1. Ni$_{7}$In$_{3}$ (space group C2/m), (010)-oriented surface, 3.8-Å-thick slab: PBEsol calculated E$_{g}$ 0.00 eV
2. HgCdZn$_{2}$S$_{4}$ (space group I$\bar{4}$2m), bands: hse06, direction: fastest, kelvin: 300, field: 100, length: 50: ensemble Monte Carlo (on r²SCAN's valleys corrected by HSE06) maximum of the electron velocity–field curve 1.90 10⁷ cm/s, field required for 90% of maximum electron velocity 45 kV/cm, field E$_{peak}$ of maximum electron drift velocity 58 kV/cm, drop in electron drift velocity from its peak to its value at twice the peak field 31 %, electron v$_{d}$ (100 kV/cm) 1.46 10⁷ cm/s, electron ⟨E⟩ at 100 kV/cm 0.884 eV